Simulation summary

According to r2SCAN, 155Gd Mössbauer spectroscopy of GdAuIn (space group P-62m, #189) has a Gd Mössbauer isomer shift with respect to a source in SmPd3 of 0.43 mm/s, a nuclear quadrupole coupling constant of gadolinium of -2.54 mm/s, an electric field gradient V_zz at Gd of -5.78 ×10²¹ V/m² and an asymmetry parameter η of the Gd EFG tensor of 0.94.